Computed values

[r2SCAN+rVV10] rhombohedral CaGeN2 (R-3m): total spin moment = 0.00 μB per formula unit
[DFT-r2SCAN] K2NpSnO6 (Fm-3m): net magnetic moment = 0.00 μB per formula unit
[r2SCAN+rVV10] orthorhombic CdAsP (I212121): net magnetic moment = 0.00 μB per formula unit
[DFT-r2SCAN] rhombohedral FrAmO2(NO3)3 (R-3c): net moment per formula unit = 3.00 μB
[PBEsol+SOC] trigonal Cs2LiMnI6 (P-3m1) (remark: another spin order may be lower): magnetic moment per formula unit = 4.04 μB
[AM05] MnRu2Sn (P4/mmm) (remark: other calculations of this phase find no net moment): magnetic moment = 3.13 μB per formula unit
[PBE0] rhombohedral Mg8Sc15NbO32 (R-3m) (remark: the magnetic order is undecided): magnetic moment per formula unit = 2.00 μB
[DFT-PBEsol] rhombohedral Co3Pt2Ni3 (R-3m): M_tot per f.u. = 7.91 μ_B
[r2SCAN+rVV10] RbKCuP (P21/m): magnetic moment per formula unit = 0.00 μB
[DFT-r2SCAN] triclinic LaBN2 (P-1): total spin moment per formula unit = 0.00 μB
[DFT-r2SCAN] orthorhombic LaWN3 (Cmcm): net magnetic moment = 0.00 μB/formula unit
[DFT-r2SCAN] orthorhombic GdBiF6 (Amm2) (remark: the magnetic order is undecided): total spin moment = 7.00 μB/formula unit
[rev-vdW-DF2] tetragonal BaTe2 (I4/mcm): net magnetic moment = 0.00 μB/formula unit
[r2SCAN+rVV10] ZrNi2Be3 (P6/mmm) (remark: the magnetic order is undecided): total spin moment per formula unit = 0.32 μB
[DFT-r2SCAN] cubic AuCdPb (F-43m): net magnetic moment = 0.00 μB per formula unit
[DFT-r2SCAN] tetragonal Li2AgH2 (I4/mmm): total magnetic moment = 0.00 μB per formula unit
[DFT-r2SCAN] triclinic CaLu7Nb8C16 (P-1): net magnetisation = 0.00 μB per formula unit
[DFT-r2SCAN] tetragonal MgCoAu2B (P4/mmm) (remark: another spin order may be lower): magnetic moment per formula unit = 1.71 μB
[PBEsol+SOC] monoclinic WV2S2Se4 (Cm) (remark: another spin order may be lower): magnetic moment = 1.07 μB/formula unit
[DFT-r2SCAN] monoclinic Co5H3 (C2/m): net moment = 7.74 μB/formula unit
[DFT-r2SCAN] BaRu2O6 (F222): net moment per formula unit = 0.00 μB
[r2SCAN+rVV10] kuramite Cu3SnS4: magnetic moment = 0.00 μB per formula unit
[SCAN] C15 ZrCr2 (Fd-3m) (remark: in its own antiferromagnetic order): magnetic moment = 0.00 μB/formula unit
[DFT-r2SCAN] Li4Zn3Al (P-4m2): total magnetic moment = 0.00 μB per formula unit
[DFT-r2SCAN] hexagonal PrPt4B (P6/mmm) (remark: 4f moments left out): total magnetic moment per formula unit = 0.00 μB
[DFT-PBE] HfZrV2O8 (Pm) (remark: another spin order may be lower): magnetic moment per formula unit = 2.00 μB
[r2SCAN+rVV10] triclinic Cs2NiTe2S (P-1): magnetic moment per formula unit = 0.00 μB
[DFT-r2SCAN] orthorhombic MnFe4 (Fmmm) (remark: other calculations of this phase find no net moment): net moment per formula unit = 14.26 μB
[DFT-PBE] orthorhombic Zr2TiAl4Si3 (Amm2): magnetic moment = 0.00 μB per formula unit
[DFT-r2SCAN] orthorhombic HfFe2Al (Immm) (remark: doubtful: the cells may be in different spin or electronic states, so their differences needn't come from the stated change; another spin order may be lower): total magnetic moment = 0.98 μB/formula unit
[DFT-r2SCAN] cubic Hf3N4 (I-43d): net moment = 0.00 μB/formula unit
[DFT-r2SCAN] orthorhombic Cr4C3O (Cmmm) (remark: another spin order may be lower): total spin moment per formula unit = 9.48 μB